The Al_Hf-Sr_Hf associate in ferroelectric orthorhombic HfO₂ was studied in HSE06 hybrid DFT (remark: the host may rearrange around Al_Hf–Sr_Hf(+3); another spin is within 0.1 eV), where its magnetic moment (q = +3) equals 4 Bohr magnetons.